DFT results

formula; space group; functional; remark; result
Na2HfSi2O7; P-1; r2SCAN with HSE06 band edges; -; "p type limit above valence band 1.69 eV; n type limit below conduction band 1.43 eV"
Ca6Pd2Si; P-62m, no. 189; r2SCAN; -; "absorption of a small sphere in water (400 to 700 nm) 27 μm²/μm³; absorption of a small sphere in water (700 to 1350 nm) 8.9 μm²/μm³"
epsilon1-Cu3Ge; Pmmn, no. 59; r2SCAN; metallic, and in good metals electrons carry most of the heat; "electronic thermal conductivity by Wiedemann Franz at 300 K (PBEsol) 99 W/(m K); bulk over shear modulus 2.77; longitudinal sound speed 4.92 km/s; transverse sound speed 2.43 km/s; mean sound speed 2.73 km/s; Debye temperature 351 K; minimum lattice thermal conductivity 1.0 W/(m K)"
Sr3Ta6Si4O26; P-62m, no. 189; r2SCAN; -; "mean on site force constant (Sr) 57 N/m; mean on site force constant (Ta) 519 N/m; mean on site force constant (Si) 754 N/m; mean on site force constant (O) 283 N/m"